DFT results

Compound & Symmetry & Theory & Result \\
\hline
MgAl$_2$Te$_4$ & I$\bar{4}$2m & r2SCAN+rVV10 & electron DOS mass m$_{de}$ 0.69 m₀; conduction-band effective DOS at 300 K 1.4e+19 per cm³; E$_{CB2}$ − E$_{CB1}$ 0.17 eV; m$_h$* 0.68 m₀; m*$_{DOS}$,h 3.5 m₀; VB effective density of states at 300 K 1.7e+20 per cm³ \\
MgSc$_2$Te$_4$ & Fd$\bar{3}$m & r2SCAN+rVV10 & electron DOS mass m$_{de}$ 0.42 m₀; conduction-band effective DOS at 300 K 6.8e+18 per cm³; E$_{CB2}$ − E$_{CB1}$ 0.34 eV; m$_h$* 0.57 m₀; m*$_{DOS}$,h 1.3 m₀; VB effective density of states at 300 K 3.6e+19 per cm³ \\
Na$_2$Pb$_3$NpS$_6$ & C2/m & r2SCAN+rVV10 & electron DOS mass m$_{de}$ 5.4 m₀; conduction-band effective DOS at 300 K 3.1e+20 per cm³; energy difference from the first conduction band to the next with the same spin 0.00 eV; m$_h$* 1.4 m₀; m*$_{DOS}$,h 1.6 m₀; VB effective density of states at 300 K 5e+19 per cm³ \\
GeIrTe & P2$_1$/c & r2SCAN meta-GGA & electron DOS mass m$_{de}$ 0.92 m₀; conduction-band effective DOS at 300 K 2.2e+19 per cm³; E$_{CB2}$ − E$_{CB1}$ 0.00 eV; m$_h$* 0.38 m₀; m*$_{DOS}$,h 0.84 m₀; VB effective density of states at 300 K 1.9e+19 per cm³ \\
NpO$_3$F$_2$ & C2/m & r2SCAN+rVV10 & electron DOS mass m$_{de}$ 46 m₀; conduction-band effective DOS at 300 K 7.7e+21 per cm³; E$_{CB2}$ − E$_{CB1}$ 0.00 eV; m$_h$* 17 m₀; m*$_{DOS}$,h 18 m₀; VB effective density of states at 300 K 1.9e+21 per cm³ \\
LiLa3SnS7 & P63 & r2SCAN meta-GGA & electron DOS mass m$_{de}$ 3.4 m₀; conduction-band effective DOS at 300 K 1.6e+20 per cm³; E$_{CB2}$ − E$_{CB1}$ 0.00 eV; m$_h$* 0.96 m₀; m*$_{DOS}$,h 1.1 m₀; VB effective density of states at 300 K 3e+19 per cm³ \\
YInSe$_3$ & P3m1 & r2SCAN+rVV10 & electron DOS mass m$_{de}$ 0.20 m₀; conduction-band effective DOS at 300 K 2.2e+18 per cm³; E$_{CB2}$ − E$_{CB1}$ 2.46 eV; m$_h$* 1.0 m₀; m*$_{DOS}$,h 1.9 m₀; VB effective density of states at 300 K 6.8e+19 per cm³ \\
Na$_2$InPuBr$_8$ & P2/m & r2SCAN+rVV10 & electron DOS mass m$_{de}$ 13 m₀; conduction-band effective DOS at 300 K 1.2e+21 per cm³; energy difference from the first conduction band to the next with the same spin 0.19 eV; m*$_{DOS}$,h 20 m₀; VB effective density of states at 300 K 2.2e+21 per cm³; splitting between the top valence band and the next same-spin band 0.09 eV \\